First-principles data

C12H8CdN2O4S (P-421m, No. 113) / r²SCAN+rVV10 / elastic stiffness constant C11 44.4 GPa / elastic stiffness constant C12 17.7 GPa / elastic stiffness constant C13 26.1 GPa / elastic stiffness constant C33 154 GPa / elastic stiffness constant C44 3.6 GPa / elastic stiffness constant C66 10.1 GPa
C8H6Br2HgN4 (P21/c) / r²SCAN+rVV10 / elastic stiffness constant C44 8.8 GPa / elastic stiffness constant C55 8.3 GPa / elastic stiffness constant C66 1.7 GPa / elastic stiffness constant C15 -0.7 GPa / elastic stiffness constant C25 1.7 GPa / elastic stiffness constant C35 1.9 GPa
TiNb2Se6 (C2/m, No. 12) / r²SCAN+rVV10 / elastic stiffness constant C44 40.5 GPa / elastic stiffness constant C55 27.1 GPa / elastic stiffness constant C66 26.8 GPa / elastic stiffness constant C15 3.6 GPa / elastic stiffness constant C25 10.3 GPa / elastic stiffness constant C35 27.5 GPa
MgCoGe (P4/nmm) / r2SCAN meta-GGA / elastic stiffness constant C11 174 GPa / elastic stiffness constant C12 45.2 GPa / elastic stiffness constant C13 47.9 GPa / elastic stiffness constant C33 167 GPa / elastic stiffness constant C44 42.6 GPa / elastic stiffness constant C66 84.2 GPa
Sr2Zn7 (R-3m, No. 166) / r2SCAN meta-GGA / elastic stiffness constant C11 83.8 GPa / elastic stiffness constant C12 39.4 GPa / elastic stiffness constant C13 36.8 GPa / elastic stiffness constant C33 104 GPa / elastic stiffness constant C44 34.0 GPa / elastic stiffness constant C14 -1.6 GPa
AgGe2As3 (Cc, No. 9) / r2SCAN meta-GGA / elastic stiffness constant C46 -6.1 GPa
LaGaSnGe (Pmmm, No. 47) / r2SCAN meta-GGA / elastic stiffness constant C44 44.2 GPa / elastic stiffness constant C55 42.5 GPa / elastic stiffness constant C66 43.3 GPa
TaMnB (P-62m, No. 189) / r2SCAN meta-GGA / elastic stiffness constant C11 575 GPa / elastic stiffness constant C12 166 GPa / elastic stiffness constant C13 178 GPa / elastic stiffness constant C33 555 GPa / elastic stiffness constant C44 241 GPa
SrPt2S4 (P21/m, No. 11) / r2SCAN meta-GGA / elastic stiffness constant C46 -9.9 GPa
Ti3V2B6 (Cmmm) / r2SCAN meta-GGA / elastic stiffness constant C44 221 GPa / elastic stiffness constant C55 267 GPa / elastic stiffness constant C66 224 GPa
AgSbTe (C2/m, No. 12) / r²SCAN+rVV10 / elastic stiffness constant C11 80.4 GPa / elastic stiffness constant C12 40.3 GPa / elastic stiffness constant C13 33.9 GPa / elastic stiffness constant C22 80.6 GPa / elastic stiffness constant C23 49.6 GPa / elastic stiffness constant C33 71.1 GPa
C10H5ClO3 (P-1, No. 2) / r²SCAN+rVV10 / elastic stiffness constant C45 -0.4 GPa / elastic stiffness constant C46 -0.1 GPa / elastic stiffness constant C56 1.8 GPa
Y2In5Ge (Pmmm) / r2SCAN meta-GGA / elastic stiffness constant C11 103 GPa / elastic stiffness constant C12 49.7 GPa / elastic stiffness constant C13 43.5 GPa / elastic stiffness constant C22 83.7 GPa / elastic stiffness constant C23 45.7 GPa / elastic stiffness constant C33 101 GPa
NaSn2Cl5 (Pnnm, No. 58) / r²SCAN+rVV10 / elastic stiffness constant C11 24.7 GPa / elastic stiffness constant C12 13.4 GPa / elastic stiffness constant C13 9.0 GPa / elastic stiffness constant C22 27.5 GPa / elastic stiffness constant C23 16.8 GPa / elastic stiffness constant C33 34.0 GPa
ScCuZn (Amm2, No. 38) / r2SCAN meta-GGA / elastic stiffness constant C44 52.5 GPa / elastic stiffness constant C55 48.9 GPa / elastic stiffness constant C66 53.0 GPa
NHS2O4F2 (P21, No. 4) / r²SCAN+rVV10 / elastic stiffness constant C44 12.2 GPa / elastic stiffness constant C55 7.7 GPa / elastic stiffness constant C66 8.2 GPa / elastic stiffness constant C15 1.1 GPa / elastic stiffness constant C25 -1.7 GPa / elastic stiffness constant C35 -1.5 GPa
Y2MgZn (P4/mmm) / r2SCAN meta-GGA / elastic stiffness constant C11 78.8 GPa / elastic stiffness constant C12 35.3 GPa / elastic stiffness constant C13 44.0 GPa / elastic stiffness constant C33 57.0 GPa / elastic stiffness constant C44 49.8 GPa / elastic stiffness constant C66 35.3 GPa
Ni3PtZn4 (Pmmm, No. 47) / r2SCAN meta-GGA / elastic stiffness constant C44 85.7 GPa / elastic stiffness constant C55 108 GPa / elastic stiffness constant C66 111 GPa
Hg2O(NO3) (P21/c, No. 14) / r²SCAN+rVV10 / elastic stiffness constant C44 11.1 GPa / elastic stiffness constant C55 19.6 GPa / elastic stiffness constant C66 7.5 GPa / elastic stiffness constant C15 -16.7 GPa / elastic stiffness constant C25 -12.5 GPa / elastic stiffness constant C35 -12.8 GPa
CaAsS3 (P21/c) / r2SCAN meta-GGA / elastic stiffness constant C11 56.3 GPa / elastic stiffness constant C12 23.7 GPa / elastic stiffness constant C13 20.4 GPa / elastic stiffness constant C22 58.4 GPa / elastic stiffness constant C23 28.5 GPa / elastic stiffness constant C33 44.0 GPa
Sr2Au3P (Fmmm, No. 69) / r2SCAN meta-GGA / elastic stiffness constant C11 74.8 GPa / elastic stiffness constant C12 33.3 GPa / elastic stiffness constant C13 37.8 GPa / elastic stiffness constant C22 125 GPa / elastic stiffness constant C23 78.1 GPa / elastic stiffness constant C33 114 GPa
ScNbSi2O8 (I-4m2, No. 119) / r2SCAN meta-GGA / elastic stiffness constant C11 419 GPa / elastic stiffness constant C12 76.0 GPa / elastic stiffness constant C13 155 GPa / elastic stiffness constant C33 491 GPa / elastic stiffness constant C44 111 GPa / elastic stiffness constant C66 58.8 GPa
MnSO4·5H2O (P-1, No. 2) / r²SCAN+U+rVV10 / elastic stiffness constant C24 1.3 GPa / elastic stiffness constant C25 -3.7 GPa / elastic stiffness constant C26 -3.3 GPa / elastic stiffness constant C34 -1.4 GPa / elastic stiffness constant C35 -3.3 GPa / elastic stiffness constant C36 -2.0 GPa
YNi4Au8 (I4/mmm, No. 139) / r2SCAN meta-GGA / elastic stiffness constant C11 239 GPa / elastic stiffness constant C12 99.5 GPa / elastic stiffness constant C13 104 GPa / elastic stiffness constant C33 188 GPa / elastic stiffness constant C44 33.5 GPa / elastic stiffness constant C66 33.5 GPa
CrRh2Pt (P4/mmm) / r2SCAN meta-GGA / elastic stiffness constant C11 368 GPa / elastic stiffness constant C12 162 GPa / elastic stiffness constant C13 168 GPa / elastic stiffness constant C33 361 GPa / elastic stiffness constant C44 172 GPa / elastic stiffness constant C66 163 GPa
Zr2Nb2C3 (C2/m) / r2SCAN meta-GGA / elastic stiffness constant C46 -9.7 GPa
Pd2Cu3Zn3 (Pmmm, No. 47) / r2SCAN meta-GGA / elastic stiffness constant C44 76.6 GPa / elastic stiffness constant C55 81.1 GPa / elastic stiffness constant C66 72.0 GPa
CeAsO3 (P21/c, No. 14) / r²SCAN+U / elastic stiffness constant C11 118 GPa / elastic stiffness constant C12 56.1 GPa / elastic stiffness constant C13 88.4 GPa / elastic stiffness constant C22 154 GPa / elastic stiffness constant C23 79.0 GPa / elastic stiffness constant C33 149 GPa
BaCu2Ga (R-3m, No. 166) / r2SCAN meta-GGA / elastic stiffness constant C11 128 GPa / elastic stiffness constant C12 46.4 GPa / elastic stiffness constant C13 18.3 GPa / elastic stiffness constant C33 93.6 GPa / elastic stiffness constant C44 8.3 GPa / elastic stiffness constant C14 -2.1 GPa
Y2Pt3CuGe4 (P-4m2) / r2SCAN meta-GGA / elastic stiffness constant C11 178 GPa / elastic stiffness constant C12 95.0 GPa / elastic stiffness constant C13 130 GPa / elastic stiffness constant C33 175 GPa / elastic stiffness constant C44 43.9 GPa / elastic stiffness constant C66 33.2 GPa
Pd5Si (C2/m, No. 12) / r2SCAN meta-GGA / elastic stiffness constant C44 68.6 GPa / elastic stiffness constant C55 44.4 GPa / elastic stiffness constant C66 32.2 GPa / elastic stiffness constant C15 28.1 GPa / elastic stiffness constant C25 3.0 GPa / elastic stiffness constant C35 -33.7 GPa
Na2BeSe2 (Ibam, No. 72) / r2SCAN meta-GGA / elastic stiffness constant C11 49.3 GPa / elastic stiffness constant C12 27.2 GPa / elastic stiffness constant C13 21.8 GPa / elastic stiffness constant C22 64.9 GPa / elastic stiffness constant C23 15.1 GPa / elastic stiffness constant C33 68.4 GPa